Task: estimate the r2SCAN result for TaFeB in Pmma.
Answer: unit cell volume 197.6 Å³ and number of formula units Z 6

Q: What does r2SCAN give for TiSi2 in P6422?
A: The unit-cell volume is 126.0 Å³ and the number of formula units Z is 3.

Q: What does TPSS give for Ta2PdSb3 in P-4m2?
A: The volume of the conventional unit cell is 121.6 Å³ and the number of atoms in the cell is 6.

Q: What does PBE give for Li2CaMnF6 in R3?
A: The unit-cell volume (hexagonal axes) is 777.6 Å³ and the number of atoms in the cell is 60.

Task: estimate the r2SCAN+rVV10 result for Tl2Mn3Se4 in C222.
Answer: cell volume V (18 atoms) 457.6 Å³

Task: estimate the PBEsol result for NaKCoF4 in I4mm.
Answer: unit-cell volume (Z = 2) 197.4 Å³

Q: What does SevenNet-0 (machine-learned potential) give for Sr2ZrTiO6 in C2/m?
A: The unit cell volume is 266.2 Å³, the number of atoms in the cell is 20 and the volume per atom is 13.31 Å³.

Q: What does r2SCAN+rVV10 give for Nb3SeS3 in P21/m?
A: The unit cell volume (Z = 2) is 275.5 Å³.